Within strained cells' stresses (r²SCAN), HfW2O8 in P213 is found to have a P-wave modulus M as provided to AMSET of 148 GPa.
Oxygen-site nitrogen in rhombohedral dysprosium oxyfluoride was studied in HSE06 (remark: further charges may be stable; 4f levels left out), where its (3+/2+) triple donor level above the valence band equals 1.44 eV, its (3+/2+) triple donor level below the conduction band equals 5.22 eV, its (2+/0) transition level above the valence band equals 2.21 eV, its (2+/0) transition level below the conduction band equals 4.45 eV, its (0/−) acceptor level above the valence band equals 2.42 eV and its (0/−) acceptor level below the conduction band equals 4.25 eV.